## KFePdO4 in P2/m
r2SCAN+U results
magnetic moment: 0.00 μB/formula unit

## LiZn2Al in P-3m1
r2SCAN results
net moment per formula unit: 0.00 μB

## ScTiCo2 in P4/mmm
LDA results
magnetic moment: 0.00 μB per formula unit

## Zn16ZrGe8Si7N32 in P1
r2SCANh results
total magnetic moment per formula unit: 0.00 μB